First-principles data

With r²SCAN, we obtain for hexagonal close-packed Mg (-3.6% uniaxial strain along [11-20], other dimensions held) (remark: doubtful) an energy relative to the unstrained cell of 7.203 meV/atom.